First-principles data

r2SCAN predicts that defect chalcopyrite CdAl2Te4 has a powder SHG coefficient of 35.7 pm/V, a max. d_SHG (all polarizations parallel) of 48.8 pm/V and a Miller's ratio of 0.152 pm/V.

r2SCAN predicts that BaGaAsO in P63mc has a powder SHG coefficient of 1.72 pm/V, a max. d_SHG (all polarizations parallel) of 2.05 pm/V and a Miller's ratio of 0.006 pm/V.

r2SCAN gives β-selenious anhydride a powder SHG coefficient of 5.79 pm/V, a max. d_SHG (all polarizations parallel) of 9.16 pm/V and a Miller's ratio of 0.218 pm/V.

r2SCAN gives Bi2ZnB2O7 (bismuth zinc oxyborate) in Pba2 a powder SHG coefficient of 0.99 pm/V, a max. d_SHG (all polarizations parallel) of 1.72 pm/V and a Miller's ratio of 0.028 pm/V.

r2SCAN predicts that ZrTi2O6 in P1 has a powder SHG coefficient of 1.02 pm/V, a max. d_SHG (all polarizations parallel) of 1.59 pm/V and a Miller's ratio of 0.009 pm/V.

r2SCAN predicts that BaCa2SbAs in P4mm has a powder SHG coefficient of 21.1 pm/V, a max. d_SHG (all polarizations parallel) of 24.4 pm/V and a Miller's ratio of 0.149 pm/V.

r2SCAN+rVV10 gives K2AgSb (potassium silver antimonide) in Cmcm a powder SHG coefficient of 0.00 pm/V and a max. d_SHG (all polarizations parallel) of 0.00 pm/V.

r2SCAN predicts that CdZn3Se4 in P-4m2 has a powder SHG coefficient of 20.6 pm/V, a max. d_SHG (all polarizations parallel) of 28.2 pm/V and a Miller's ratio of 0.127 pm/V.

r2SCAN gives La3ZnAlS7 in P63 a powder SHG coefficient of 2.65 pm/V, a max. d_SHG (all polarizations parallel) of 3.04 pm/V and a Miller's ratio of 0.020 pm/V.

r2SCAN predicts that Ag2GeTeO6 in R3 has a powder SHG coefficient of 3.68 pm/V, a max. d_SHG (all polarizations parallel) of 7.32 pm/V and a Miller's ratio of 0.096 pm/V.

r2SCAN predicts that Li2SeO4·H2O in P21 has a powder SHG coefficient of 0.44 pm/V, a max. d_SHG (all polarizations parallel) of 1.02 pm/V and a Miller's ratio of 0.184 pm/V.

r2SCAN gives Ag2SiS3 in Cmc21 a powder SHG coefficient of 9.94 pm/V, a max. d_SHG (all polarizations parallel) of 11.7 pm/V and a Miller's ratio of 0.072 pm/V.

r2SCAN predicts that HgBeS2 (mercury beryllium sulfide) in Cm has a powder SHG coefficient of 23.8 pm/V, a max. d_SHG (all polarizations parallel) of 46.5 pm/V and a Miller's ratio of 0.127 pm/V.

r2SCAN gives TaIrGe in F-43m a powder SHG coefficient of 22.0 pm/V, a max. d_SHG (all polarizations parallel) of 30.1 pm/V, a refr. index of 4.056 and a Miller's ratio of 0.006 pm/V.

r2SCAN gives Li3TaO4 in Pmn21 a powder SHG coefficient of 0.80 pm/V, a max. d_SHG (all polarizations parallel) of 0.92 pm/V and a Miller's ratio of 0.103 pm/V.

r2SCAN gives SiP2O7 (silicon diphosphate) in P63/m a powder SHG coefficient of 0.00 pm/V and a max. d_SHG (all polarizations parallel) of 0.00 pm/V.